Calculated properties

| compound | symmetry | method | ΔE_hull [meV atom⁻¹] | cohesive energy [eV atom⁻¹] | ρ_calc [g/cm3] | ΔHf (incl. SOC) [eV atom⁻¹] |
|---|---|---|---|---|---|---|
| K4CuNp3O12 | I4/mmm, No. 139 | r²SCAN | 50 | 5.30 | 6.32 | -2.610 |
| PbGa2Se2S2 | Cccm | r2SCAN+rVV10 | 16 | 3.71 | 5.48 | -0.707 |